Calculated properties

CaAcBiTe (No. 160) | r2SCAN + spin-orbit coupling | valence split off energy 1.60 eV | valence spin splitting 0.00 meV | conduction spin splitting 22 meV | conduction spin splitting coefficient α 0.63 eV Å
ErFeO3 (Pnma) | r2SCAN+U | rms displacement at 298 K (Er, a) 0.060 Å | rms displacement at 298 K (Er, b) 0.073 Å | rms displacement at 298 K (Er, c) 0.068 Å | rms displacement at 298 K (Fe, a) 0.062 Å | rms displacement at 298 K (Fe, b) 0.061 Å | rms displacement at 298 K (Fe, c) 0.063 Å